DFT results

Within DFT (LDA), LaYPt2B2N2 (P4mm) is found to have a formation energy of -1.32 eV atom⁻¹.
Within DFT-r2SCAN, BiNiSe (P213, cubic) is found to have a formation energy of -0.25 eV atom⁻¹.